r²SCAN+SOC run on AlCu6Ge (P-6m2) finished: unit cell volume (Z = 1) = 97.81 Å³
r²SCAN+U run on BiMgNi2O6 (R3) finished: unit cell volume (hexagonal axes) = 322.5 Å³, number of formula units Z = 3, volume per atom = 10.75 Å³
DFT-PBEsol run on S2SnTa (P6_3/mmc) finished: unit cell volume (8 atoms) = 162.9 Å³
PET-OMat-S (machine-learned potential) run on CdS3Sn2 (I4/mmm) finished: unit cell volume = 288.4 Å³, number of atoms in the cell = 12
SCAN run on cubic ZrO2 (Fm-3m) finished: unit cell volume = 131.5 Å³, number of formula units Z = 4
r²SCAN+rVV10 run on MgP2Si (Pna2_1) finished: unit cell volume = 332.6 Å³, number of formula units Z = 4
DFT-PBE run on GeO4Sn (P2_1) finished: unit cell volume = 203.8 Å³, number of formula units Z = 2, volume per atom = 16.98 Å³
DFT-r2SCAN run on Cu4HfZn (F-43m) finished: unit cell volume (Z = 4) = 320.9 Å³, volume per atom = 13.37 Å³
mBEEF run on N2S2Sr5 (C2/m) finished: unit cell volume (18 atoms) = 460.6 Å³
DFT-PBEsol run on Ga2InO6Sc (Imm2) finished: unit cell volume (Z = 4) = 451.0 Å³
DFT-PBEsol run on NbPtS2Se2 (Imm2) finished: unit cell volume (Z = 4) = 486.5 Å³
optB88-vdW run on orthorhombic BeN2Si finished: unit cell volume (Z = 4) = 135.4 Å³, volume per atom = 8.460 Å³
r²SCAN+rVV10 run on As4WZn3 (Pmn2_1) finished: unit cell volume = 360.5 Å³, number of atoms in the cell = 16
DFT-r2SCAN run on MoNb4Sn2Ti (R3m) finished: unit cell volume (hexagonal axes, 24 atoms) = 435.8 Å³, volume per atom = 18.16 Å³
DFT-r2SCAN run on BiRuO3 (Cc) finished: unit cell volume = 247.0 Å³, number of formula units Z = 4, volume per atom = 12.35 Å³
DFT-HSE06 run on Ni3RuSi2 (P4mm) finished: unit cell volume (6 atoms) = 68.88 Å³
r²SCAN+rVV10 run on CdI2-type HfTe2 finished: unit cell volume (Z = 1) = 92.78 Å³
r²SCAN+U run on Y2Cr3O12 (Fddd) finished: unit cell volume = 1892 Å³, number of formula units Z = 8
MACE-MPA-0 (machine-learned potential) run on Pd2PtSe3Te3 (R3) finished: unit cell volume (hexagonal axes) = 630.0 Å³, number of formula units Z = 3, volume per atom = 23.33 Å³
rev-vdW-DF2 run on SbSe2 (C2) finished: unit cell volume (Z = 8) = 648.6 Å³, volume per atom = 27.03 Å³
DFT-HSE06 run on NbV3 (P4/nmm) finished: unit cell volume (8 atoms) = 114.1 Å³, volume per atom = 14.27 Å³
DFT-r2SCAN run on LaFe4Si2 (I4/mcm) finished: unit cell volume (Z = 4) = 420.0 Å³
optB88-vdW run on B2 WMo (Pm-3m) finished: unit cell volume = 31.80 Å³, number of atoms in the cell = 2
DFT-r2SCAN run on CuPSiZr (P4/nmm) finished: unit cell volume (8 atoms) = 121.8 Å³, volume per atom = 15.22 Å³
MS1 run on LiAg2Si (Fm-3m) finished: unit cell volume (16 atoms) = 236.2 Å³
r²SCAN0 run on HfO3Rb2 (Cmce) finished: unit cell volume (Z = 8) = 1045 Å³, volume per atom = 21.78 Å³
DFT-r2SCAN run on Pt8Sb (C2/m) finished: unit cell volume = 284.7 Å³, number of formula units Z = 2, volume per atom = 15.81 Å³
rev-vdW-DF2 run on Br2Cl2GePb (P1) finished: unit cell volume = 178.4 Å³, number of formula units Z = 1
r²SCAN+rVV10 run on CsF5O2Sn2 (Cmmm) finished: unit cell volume = 367.4 Å³, number of atoms in the cell = 20
r²SCAN-L run on Ag2PtSc (P4/mmm) finished: unit cell volume = 71.06 Å³, number of atoms in the cell = 4
PET-OMat-S (machine-learned potential) run on ordered Na2CdSTe0.5Se0.5 (Cm) finished: unit cell volume (20 atoms) = 517.5 Å³
SevenNet-l3i5 (machine-learned potential) run on Na2Te5 (C2/m) finished: unit cell volume = 469.9 Å³, number of atoms in the cell = 14